Q: What does DFT (PBE) give for La<sub>2</sub>SnTe [#166]?
A: The density is 6.16 g/cc, the signed distance to the hull of all other phases (positive above) is 1 meV atom⁻¹, the crystal binding energy relative to isolated atoms is 4.71 eV per atom and the electronic density of states at the Fermi level N(E<sub>F</sub>) is 0.26 per eV per atom.